Computed values

| Formula | Space group | Functional | Remark | Magnetic moment [μB per formula unit] |
|---|---|---|---|---|
| Pb2SeI2 | R-3m | HSE06+D3 | - | 0.00 |
| CsKTe3 | Imm2 | r2SCAN+rVV10 | - | 0.00 |
| BeSbF5 | C2/m | r2SCAN+rVV10 | - | 0.00 |
| Mn4Pt2LiCu | C222 | HSE06 | - | 0.28 |
| PrPt2Si2 | P4/nmm | PBE | 4f moments left out | 0.00 |
| LiRuP2O6 | R3 | PBEsol | another spin order may be lower | 1.0 |
| spinel HgCr2S4 | - | revTPSS | - | 6.00 |
| ErZnAsO | R-3m | PBEsol | another spin order may be lower | 2.79 |
| MnPt7 | Fm-3m | WC | not the ground state | 5.07 |
| Li4MgGe2Se7 | Cc | r²SCAN | - | 0.00 |
| Na2CoP | P4/nmm | r²SCAN | - | 0.00 |
| Co10TiAl | Imm2 | r²SCAN | doubtful; another spin order may be lower | 15.06 |
| O3-KCrS2 | - | PBE | - | 3.0 |
| Sr2Cu3O5 | Cmmm | r²SCAN | - | 0.00 |
| Ca4O3 | P4/mmm | r²SCAN | the magnetic order is undecided | 0.16 |
| MoFeIr2B2 | Pmn21 | PW91 | another spin order may be lower | 2.14 |
| Co4PtNi | P-6m2 | HSE06 | another spin order may be lower | 9.73 |
| Li3LuF6 | P-31c | r²SCAN | - | 0.00 |
| LaCo5Ge3 | Cmcm | r²SCAN | the magnetic order is undecided | 0.00 |
| Fe7Ga(PO4)8 | P1 | r2SCAN+U | the magnetic order is undecided | 5.00 |
| BaTi10Ga26O5 | I4/mmm | r²SCAN | - | 0.00 |
| CrPt5 | P4/mmm | MGGAC | another spin order may be lower | 3.27 |
| cubic Th3P4-type Ti3N4 | - | HSE06 | - | 0.00 |
| WV2ReS8 | P-6m2 | optB88-vdW | another spin order may be lower | 1.86 |